First-principles data

| crystal | symmetry | case | method | remark | result |
|---|---|---|---|---|---|
| TiSc$_{2}$CaO$_{6}$ | R3, no. 146 | Sc vacancy, on the 3a site, fractional coordinates 0, 0, 0.72 | DFT-HSE06 | further charges may be stable | triple donor level (3+/2+) below E$_{c}$ 4.59 eV; transition level (2+/0) above E$_{v}$ 1.17 eV; transition level (2+/0) below E$_{c}$ 4.03 eV; transition level (0/3-) above E$_{v}$ 1.69 eV; transition level (0/3-) below E$_{c}$ 3.52 eV |
| burpalite (ZrCaNa$_{2}$Si$_{2}$O$_{7}$F$_{2}$) | - | - | DFT-r2SCAN | - | a-axis hole effective mass 10 mₑ; m$_{h}$* along b 13 mₑ; m$_{h}$* (∥ c) 22 mₑ |